Calculations on Ba2SrAu6 (P6/mmm, No. 191) with r2SCAN meta-GGA yield a colour parameter L* of 74, a CIE 1976 a* coordinate of -7, a color parameter b* of 11 and a CIELAB chroma C* of 13. Calculations on free holes in ordered Cd0.25Zn0.75O (Pmn21, No. 31) with r2SCAN + SOC (remark: The undoped crystal's own electrons and holes change the coefficient by 10 μV/K or more up to 10¹⁹ per cm³ at 900 K, and the second set's often at heavier doping and lower temperature too. Those values, of which some even have their sign reversed, hang on the gap, and on giving electrons and holes the same relaxation time. r2SCAN usually makes a gap too narrow. HSE06 gives these bands a gap of 1.98 eV) yield a peak thermoelectric power factor per relaxation time at 300 K for a thermopower magnitude of 100 μV/K or more of 12 ×10¹⁰ W/(m K² s). Calculations on Sc2CuGa (P4/mmm, No. 123) with SG4 yield an electronic density of states near the Fermi level (within about 0.2 eV) of 0.868 states/eV per atom, a VRH shear modulus G of 47.13 GPa, a Hill-averaged Young's modulus of 120.7 GPa, a c11 of 172.3 GPa, a c12 of 27.54 GPa and a c13 of 75.04 GPa. Calculations on SrAu6Zn (P4/mmm) with r2SCAN meta-GGA yield a DOS at EF with SOC of 0.40 per eV per atom.